Computed values

Task: estimate the HSE06+BSE result for CaNaAsO4 in I-4.
Answer: binding energy E_b of the lowest-energy direct exciton 1.658 eV, optical gap (lowest bright exciton) 5.121 eV and BSE refractive index at 589 nm 1.665

Q: What does HSE06+BSE give for monoclinic benzene (C6H6) in P21/c (at 1 GPa)?
A: The binding energy E_b of the lowest-energy direct exciton is 1.900 eV and the BSE refractive index at 589 nm is 1.944.

Q: What does HSE06+BSE give for BTe in Fmm2 (+3.38% shear deformation between [010] and [100]) (remark: doubtful: the k-points may have missed a band edge, or a crossing of bands)?
A: The binding energy E_b of the lowest-energy direct exciton is 0.288 eV.

Task: estimate the HSE06+BSE result for InSrNaF6 in P312 (under 5 GPa pressure).
Answer: binding energy E_b of the lowest-energy direct exciton 2.106 eV, optical gap (lowest bright exciton) 5.952 eV and BSE refractive index at 589 nm 1.524

Q: What does HSE06+BSE give for Mo2AgLuO8 in P-3m1 (remark: doubtful)?
A: The binding energy E_b of the lowest-energy direct exciton is 1.906 eV, the optical gap (lowest bright exciton) is 3.615 eV and the BSE refractive index at 589 nm is 1.957.

Task: estimate the HSE06+BSE result for scheelite-type lutetium orthovanadate in I41/a (remark: doubtful).
Answer: binding energy E_b of the lowest-energy direct exciton 0.709 eV, optical gap (lowest bright exciton) 3.736 eV and BSE refractive index at 589 nm 2.387

Task: estimate the HSE06+BSE result for Gd2CN2O2 in P-3m1 (remark: doubtful).
Answer: binding energy E_b of the lowest-energy direct exciton 0.680 eV and BSE refractive index at 589 nm 2.058

Q: What does HSE06+BSE give for strontium peroxide (SrO2) in Pa-3?
A: The binding energy E_b of the lowest-energy direct exciton is 2.503 eV, the optical gap (lowest bright exciton) is 2.768 eV and the BSE refractive index at 589 nm is 1.833.

Task: estimate the HSE06+BSE result for Al6Se5S in P3m1.
Answer: binding energy E_b of the lowest-energy direct exciton 0.394 eV, optical gap (lowest bright exciton) 2.766 eV and BSE refractive index at 589 nm 2.835

Q: What does HSE06+BSE give for Zr2LaNaO6 in R3 (using the NaLaTi2O6 cell parameters) (remark: doubtful)?
A: The binding energy E_b of the lowest-energy direct exciton is 0.695 eV, the optical gap (lowest bright exciton) is 5.355 eV and the BSE refractive index at 589 nm is 2.144.

Task: estimate the HSE06+BSE result for GaNaCl3Br in Cm (ordered Cm structure with 50% unlike-atom pairs) (remark: doubtful: a label or description may not fit the structure that was computed).
Answer: binding energy E_b of the lowest-energy direct exciton 1.508 eV

Q: What does HSE06+BSE give for Mn2BaF6 in P-31m?
A: The binding energy E_b of the lowest-energy direct exciton is 1.655 eV and the BSE refractive index at 589 nm is 1.470.

Task: estimate the G0W0+BSE result for TiAgNa2F7 in Cm.
Answer: binding energy E_b of the lowest-energy direct exciton 1.909 eV, optical gap (lowest bright exciton) 4.259 eV and BSE refractive index at 589 nm 1.548

Q: What does HSE06+BSE give for Ga2SrB2O7 in R32?
A: The binding energy E_b of the lowest-energy direct exciton is 1.374 eV, the optical gap (lowest bright exciton) is 4.368 eV and the BSE refractive index at 589 nm is 1.686.

Task: estimate the HSE06+BSE result for Ga2MgAs2O7 in R32.
Answer: binding energy E_b of the lowest-energy direct exciton 0.875 eV, optical gap (lowest bright exciton) 4.518 eV and BSE refractive index at 589 nm 1.982

Task: estimate the HSE06+BSE result for ScLuO4 in Cm (using the LuYO4 cell parameters) (remark: doubtful).
Answer: binding energy E_b of the lowest-energy direct exciton 1.482 eV, optical gap (lowest bright exciton) 3.799 eV and BSE refractive index at 589 nm 2.087